DFT results

* CuP₄N₇ in Pmn2₁, orthorhombic: r2SCAN elastic stiffness constant C44 74.6 GPa, elastic stiffness constant C55 64.7 GPa, elastic stiffness constant C66 102 GPa
* InCo₄Ti₅ in P4/mmm, tetragonal: r2SCAN elastic stiffness constant C11 245 GPa, elastic stiffness constant C12 64.5 GPa, elastic stiffness constant C13 109 GPa, elastic stiffness constant C33 185 GPa, elastic stiffness constant C44 79.8 GPa, elastic stiffness constant C66 78.6 GPa
* Ag₃F in P2₁/m, monoclinic: r2SCAN elastic stiffness constant C11 132 GPa, elastic stiffness constant C12 67.8 GPa, elastic stiffness constant C13 87.3 GPa, elastic stiffness constant C22 127 GPa, elastic stiffness constant C23 77.0 GPa, elastic stiffness constant C33 111 GPa
* Zn₂Mg₄ScY in P4̄m2, tetragonal: r2SCAN formation energy from the elements -0.16 eV/atom
* CaSc2TiO6 in R3, interstitial H: r2SCAN with HSE06 band edges PL FWHM (300 K, hole capture, initial charge 0) 0.69 eV
* CrInScF₆ in C2, monoclinic: HSE06 calculated band gap 4.11 eV
* SnS₂ in Fd3̄m, cubic, O on the S site (OS): HSE06 transition level (2+/0) above Ev 0.36 eV, transition level (2+/0) below Ec 1.71 eV
* CdTe (111)A deposited on SrSi₆N₈ (010), lattice match 3: r2SCAN+rVV10 work of separation (WoS) 0.946 J/m², shortest film–substrate distance 2.22 Å, potential step due to the interface dipole -0.367 eV
* Ta₄GeC₂As in P6̄m2, hexagonal: r2SCAN plasma energy 4.31 eV, square root of the mean-square Fermi velocity 6.60 ×10⁵ m/s, bulk resistivity × electron mean free path 18.9 ×10⁻¹⁶ Ω m², smallest principal plasma frequency 4.13 eV, largest principal plasma frequency 4.63 eV, ρ0λ along the best axis 16.2 ×10⁻¹⁶ Ω m²
* NiScTeO6 in P42nm: r2SCAN+U (remark: without LO-TO splitting) maximum zone-center phonon frequency (no LO-TO splitting) 762 cm^-1
* Ir₂TiHfSb₂ in Pm, monoclinic: r2SCAN average partial charge on hafnium by Bader partitioning 1.76 e, average partial charge on titanium by Bader partitioning 1.52 e, average partial charge on iridium by Bader partitioning -1.73 e, average partial charge on antimony by Bader partitioning 0.09 e
* GaP, Te-O pair (TeP–OP): HSE06 Eb (energy released on pairing) for O_P[+] + Te_P[+] ⇌ (O_P–Te_P)[2+] -0.16 eV
* SnBa₄Sb₄ in P4₂/nmc, tetragonal, temperature: 300 K: r2SCAN+rVV10 phononic part of the thermal conductivity 1.1 W/m·K, lattice contribution to thermal conductivity in the isotopically pure limit 1.2 W/m·K, lattice thermal conductivity including grain-boundary scattering (100 nm grains) 0.83 W/m·K, thermal diffusivity of the lattice 1.2 mm²/s, volumetric heat capacity at constant volume 0.99 MJ/(m³ K), anharmonic phonon line width in % of frequency (heat-capacity-weighted average) 2.2
* Rh₂LaB₂N in I4/mmm, tetragonal: r2SCAN (remark: metallic, and in good metals electrons carry most of the heat) electronic thermal conductivity from the Wiedemann–Franz law at 300 K 69 W/m·K, B/G 2.42, compressional wave velocity 6.24 km/s, shear wave velocity 3.22 km/s, vm 3.60 km/s, Debye characteristic temperature 461 K, minimum phonon thermal conductivity 1.3 W/m·K
* Sr₄PBiS in I4mm, tetragonal, at 3 GPa: GLLB-SC electron effective mass 0.18 m₀
* Pt₃Co₂Fe₁₁ in Pm3̄m, cubic, (111) slab: r2SCAN surface energy per unit area 2.40 J/m²